Computed values

crystal  symmetry  case  theory  result
La₅AlSi₂O₁₃  Pm, no. 6  -  r²SCAN  K/μ 2.31; longitudinal wave velocity 6.09 km/s; sound velocity v_T (shear mode) 3.19 km/s; v_m 3.57 km/s; Θ_D 439 K; amorphous limit of the lattice thermal conductivity 1.2 W m⁻¹ K⁻¹
α-SnO  -  -2% uniaxial strain along [110]  rVV10  E_strained − E_unstrained 3.652 meV atom⁻¹; σ (uniaxial, tension positive) -3.146 GPa